Calculated properties

* AlNiCoSi2 (Pm, #6): r2SCAN meta-GGA conventional cell volume (Z = 4) 245.1 Å³, volume per atom 12.26 Å³
* VLuO3 perovskite: r2SCAN meta-GGA conventional cell volume 217.6 Å³, number of atoms in the cell 20